Calculations on Cs₂US₄ (space group I4/mmm) with r²SCAN+rVV10 yield a m_e* (DOS) of 5.9 mₑ, a conduction band effective density of states N_c at 300 K of 3.6e+20 cm⁻³, an energy separation between the two lowest conduction bands of 0.00 eV, a hole effective mass of 1.5 mₑ, an effective hole mass for density of states calculations of 2.7 mₑ and a VB effective density of states at 300 K of 1.1e+20 cm⁻³.

With r2SCAN, we obtain for a neutral Y-on-Pt antisite in Y2PtAg (space group P4/mmm) (32-atom cell, from the pure elements) a defect formation energy of 3.57 eV.

With r2SCAN, we obtain for Ag₂HfIn (space group Fm-3m) (remark: metallic, and in good metals electrons carry most of the heat) a Pugh's ductility index (B/G) of 4.45, a longitudinal sound velocity v_L of 3.74 km/s, a v_t of 1.56 km/s, an average speed of sound of 1.76 km/s, a θ_D of 197 K and a κ_min of 0.54 W m⁻¹ K⁻¹.

Calculations on CdZn₄Se₂Te₃ (space group R3m) with PBEsol yield a m_e* of 0.08 mₑ.

With r²SCAN+rVV10 with HSE06 band edges, we obtain for Fm-3m Ag(100) on P4/nmm BiOCl(001) (remark: this method failed a lab check: a barrier's change between two metals on one substrate) an electron injection barrier of -0.320 eV and a hole injection barrier of 3.68 eV.

With r²SCAN shifted to the HSE06 gap+SOC, we obtain for PbPtO2 (space group Imma) a theoretical E_onset − E_g of 0.05 eV, a direct-transition absorption onset at α = 10 × 10⁴ cm⁻¹ of 2.46 eV, a direct optical absorption coefficient α at λ = 589 nm of 5.4 per μm and a limiting efficiency of a 0.5-micrometre-thick solar cell based on the direct absorption spectrum of 21.9 %.

With r²SCAN+rVV10, we obtain for LaO(O₂) (space group Cmcm) a volume per atom of 13.2 Å3/atom.

Calculations on SnTiNb₂S₈ (space group Cm) with HSE06+D3(BJ) yield a theoretical band gap of 0.00 eV.

Calculations on PbUF₆ (space group Fm-3m) with r²SCAN+U yield a hull distance of 99 meV atom⁻¹ and a density of 4.64 g cm⁻³.

With r2SCAN, we obtain for Ca₂Ti₂O₅Se₂ (space group C2/m) a magnitude of the Ti quadrupole coupling constant of 21.9 MHz, a highest NQR transition frequency for Ti of 4.69 MHz, an electric field gradient (EFG) V_zz at selenium nuclei of 62.9 ×10²¹ V/m² and an electric field gradient asymmetry η at the selenium nucleus of 0.05.

With mBEEF, we obtain for RhNiIn₂ (space group Fm-3m) an electronic density of states near the Fermi level (within about 0.2 eV) of 0.629 states/eV per atom and an average Fermi velocity of 5.393 10⁵ m/s.

With r2SCAN, we obtain for KAgZrSeS₂ (space group P2₁/m) an average vibrational frequency of the potassium atoms of 101 cm^-1, an average vibrational frequency of the silver atoms of 94 cm^-1, an average vibrational frequency of the zirconium atoms of 150 cm^-1, an average vibrational frequency of the selenium atoms of 135 cm^-1 and an average vibrational frequency of the sulfur atoms of 235 cm^-1.

Calculations on BaSrMg₄As₄ (space group C2/m) with LDA yield a bulk modulus of 54 GPa.

With r2SCAN, we obtain for SrCa5Mg3 (space group P63/mcm) a bandwidth of hyperbolic dispersion of 0.00 eV and an average imaginary part of the interband relative permittivity (800–2500 nm) of 28.

Calculations on InCrF₃ (space group P-1) with r²SCAN+U+rVV10 yield a bulk modulus of 25 GPa.

With r²SCAN+rVV10, we obtain for Cs₂La₂HfSe₆ (space group C2/m) a formation enthalpy of -1.92 eV atom⁻¹.